{"compound": "rhombohedral BaZn2Ni", "space_group": "R3m", "method": "HSE", "cell volume (hexagonal axes, Z = 3) [Å³]": 278.0}
{"compound": "orthorhombic Ta2TiMoSi4", "space_group": "Pmm2", "method": "HISS", "unit cell volume [Å³]": 120.1, "number of formula units Z": 1}
{"compound": "La2C2N", "space_group": "C2/m", "method": "r2SCAN+rVV10", "cell volume V (10 atoms) [Å³]": 175.6}
{"compound": "orthorhombic IrCoRhAl4", "space_group": "Amm2", "method": "PET-OMat-S (machine-learned potential)", "volume of the unit cell [Å³]": 202.1, "number of formula units Z": 2}
{"compound": "monoclinic ordered In0.6Sc0.4N", "space_group": "C2/m", "method": "r²SCAN", "unit-cell volume [Å³]": 244.2, "number of atoms in the cell": 20}
{"compound": "Pb2MgSSe2", "space_group": "Imm2", "method": "r²SCAN", "unit-cell volume (Z = 2) [Å³]": 307.3}
{"compound": "Sc2ZrPd3", "space_group": "Cmmm", "method": "r²SCAN", "conventional cell volume [Å³]": 217.9, "number of formula units Z": 2, "volume per atom [Å³]": 18.16}
{"compound": "tetragonal Sr3CoON2", "space_group": "P4/mmm", "method": "r²SCAN", "volume of the unit cell [Å³]": 127.0, "number of formula units Z": 1, "volume per atom [Å³]": 18.14}
{"compound": "γ-CuBr", "method": "LAK", "cell volume V [Å³]": 192.4, "number of atoms in the cell": 8}
{"compound": "monoclinic Ni2Se3", "space_group": "P2_1/m", "method": "MACE-MPA-0 (machine-learned potential)", "unit cell volume (10 atoms) [Å³]": 179.9}
{"compound": "perovskite KZnF3", "method": "GGA-PBEsol", "cell volume V (5 atoms) [Å³]": 66.83}
{"compound": "MgIn3", "space_group": "Pm-3m", "method": "GGA-PBEsol", "volume of the conventional unit cell [Å³]": 95.36, "number of atoms in the cell": 4}
{"compound": "tetragonal Sr2Pt3ZnGe4", "space_group": "P-4m2", "method": "GGA-PBEsol", "cell volume V [Å³]": 193.8, "number of atoms in the cell": 10}
{"compound": "monoclinic LaY2CuO6", "space_group": "Pm", "method": "GGA-PBEsol", "cell volume V (Z = 1) [Å³]": 131.6}
{"compound": "rhombohedral AuAlNI", "space_group": "R3m", "method": "rev-vdW-DF2", "unit cell volume (hexagonal axes) [Å³]": 246.1, "number of atoms in the cell": 12}
{"compound": "FeCo2Ir6", "space_group": "P-31m", "method": "optB86b-vdW", "remark": "not the ground state", "unit cell volume [Å³]": 120.2, "number of atoms in the cell": 9, "volume per atom [Å³]": 13.36}
{"compound": "monoclinic NaUGeO5", "space_group": "C2/c", "method": "r2SCAN+U", "cell volume V (Z = 4) [Å³]": 472.6}
{"compound": "tetragonal CoAgSn4", "space_group": "P4/mmm", "method": "rMS-RPBEl", "unit cell volume [Å³]": 134.1, "number of atoms in the cell": 6, "volume per atom [Å³]": 22.34}
{"compound": "In3GaTeSe3", "space_group": "P3m1", "method": "PBE+D3(BJ)", "unit cell volume [Å³]": 234.5, "number of atoms in the cell": 8, "volume per atom [Å³]": 29.31}
{"compound": "rhombohedral Ta2TiWC3", "space_group": "R3m", "method": "r²SCAN", "unit cell volume (hexagonal axes) [Å³]": 246.1, "number of formula units Z": 3}
{"compound": "monoclinic Li2Mg2InGaO6", "space_group": "C2", "method": "MACE-MPA-0 (machine-learned potential)", "unit-cell volume [Å³]": 237.6, "number of atoms in the cell": 24}
{"compound": "monoclinic Cd3Hg2Se2Te3", "space_group": "Cm", "method": "Stillinger-Weber (force field)", "cell volume V [Å³]": 627.4, "number of atoms in the cell": 20}
{"compound": "tetragonal Sr2UN3Br", "space_group": "P4/nmm", "method": "r²SCAN", "unit cell volume (14 atoms) [Å³]": 278.0}
{"compound": "HgCd2Zn2S5", "space_group": "R3m", "method": "Stillinger-Weber (force field)", "conventional cell volume (hexagonal axes) [Å³]": 681.7, "number of atoms in the cell": 30}